Simulation summary

When tetragonal PtRh$_5$Ni$_2$ (I4/mmm) is calculated with DFT-r2SCAN, the field gradient Vzz (Ni) is -0.67 ×10²¹ V/m², the quadrupole coupling size (Ni) is 2.62 MHz and the highest NQR line (Ni) is 1.32 MHz.
When monoclinic Sn$_3$BaGe (Cm) is calculated with DFT-r2SCAN, the permittivity at 633 nm (ε1) is -5.4 and the permittivity at 633 nm (ε2) is 23.